First-principles data

ZnTe (Pmmn)
functional: MACE-MPA-0+D3(BJ) (machine-learned potential)
unit cell volume: 349.6 Å³
number of atoms in the cell: 12

Zn2AsBr (P-4m2)
functional: r2SCAN
volume of the unit cell (4 atoms): 99.00 Å³

VWCN (P3m1)
functional: MACE-MPA-0 (machine-learned potential)
unit cell volume (Z = 2): 76.25 Å³

TaWCN (R3m)
functional: PBE
unit cell volume (hexagonal axes): 129.5 Å³
number of formula units Z: 3

La3Ir2Si4 (C2/m)
functional: r2SCAN
unit-cell volume (18 atoms): 382.1 Å³

MgScCuPt (P4mm)
functional: PBEsol
cell volume V: 65.14 Å³
number of atoms in the cell: 4

Si3C2Ge (C222_1)
functional: PET-OMAD-S (machine-learned potential)
unit cell volume: 317.6 Å³
number of formula units Z: 4

Na4AuIBrCl (P2/m)
functional: MACE-MPA-0 (machine-learned potential)
unit cell volume: 228.1 Å³
number of formula units Z: 1

Ca5Ni2Cd (I4/mcm)
functional: PBE
unit-cell volume: 879.7 Å³
number of atoms in the cell: 32
volume per atom: 27.49 Å³

half-Heusler MgPtSb (F-43m)
functional: PBEsol
cell volume V (12 atoms): 247.3 Å³

Ti2Rh2Co3Ni (Fmmm)
functional: MACE-MPA-0 (machine-learned potential)
unit cell volume (Z = 4): 406.6 Å³
volume per atom: 12.71 Å³

Ti4TaNbMoAl9 (Pmmm)
functional: LDA
conventional cell volume (Z = 1): 245.4 Å³

PtAu2CrO6 (Cmcm)
functional: r²SCAN+U
cell volume V: 642.8 Å³
number of formula units Z: 4

ZnSiCl6 (R-3)
functional: r2SCAN
unit cell volume (hexagonal axes, 24 atoms): 491.3 Å³

Pd3Cu5 (Cmmm)
functional: r2SCAN
unit-cell volume: 205.8 Å³
number of atoms in the cell: 16

Y2O3 (Pbcn)
functional: r²SCAN+rVV10
unit-cell volume: 279.7 Å³
number of atoms in the cell: 20